Calculated properties

| Formula | Space group | Method | Remark | Result |
|---|---|---|---|---|
| FeInTeO6 | P42nm | r2SCAN+U | - | elastic modulus c<sub>11</sub> 246 GPa; elastic modulus c<sub>12</sub> 163 GPa; elastic modulus c<sub>13</sub> 136 GPa; elastic modulus c<sub>33</sub> 397 GPa; elastic modulus c<sub>44</sub> 83.5 GPa; elastic modulus c<sub>66</sub> 170 GPa |
| Ba2LuO5 | P2/c | r2SCAN | the magnetic order is undecided | maximum magnetic moment on an individual atom 0.26 Bohr magnetons; μ_0M_s 0.04 T; energy by which FM order is favored over the best competing order 0.0 meV per magnetic atom |
| cattierite (cobalt disulphide) | - | r2SCAN | - | average QTAIM charge of Co 0.74 e; average QTAIM charge of S -0.37 e |
| tetragonal FeGe<sub>3</sub>Ir<sub>4</sub> | P4/mmm, #123 | PET-OMat-S (machine-learned potential) | doubtful: the cell is unstable against strain in DFT | elastic modulus C<sub>11</sub> 147.8 GPa; elastic modulus C<sub>12</sub> 310.5 GPa; elastic modulus C<sub>13</sub> 130.1 GPa; elastic modulus C<sub>33</sub> 377.9 GPa; elastic modulus C<sub>44</sub> 20.67 GPa |
| tetragonal AlCo<sub>14</sub> | P4<sub>2</sub>/mnm, #136 | r2SCAN | - | volume per atom 11 A^3/atom |
| rhombohedral Ga<sub>3</sub>MgPt<sub>3</sub> | R-3, #148 | r2SCAN | - | volume-normalized absorption cross section of a small nanosphere in water (400–700 nm) 13 μm²/μm³; volume-normalized absorption cross section of a small nanosphere in water (700–1350 nm) 4.7 μm²/μm³ |
| orthorhombic Cu<sub>3</sub>GaSc<sub>2</sub> | Fmmm, #69 | r2SCAN | - | optical dielectric constant (real part, 633 nm) -9.7; optical dielectric constant (imaginary part, 633 nm) 12 |
| tetragonal Ba<sub>2</sub>Ni<sub>3</sub>P<sub>8</sub>Pd | P-4m2, #115 | PBEsol | doubtful: the cell and its end members may not have kept one structure | ΔH<sub>mix</sub> relative to BaPd<sub>2</sub>P<sub>4</sub> (I4/mmm) and BaNi<sub>2</sub>P<sub>4</sub> (I4/mmm) 5.975 meV/atom |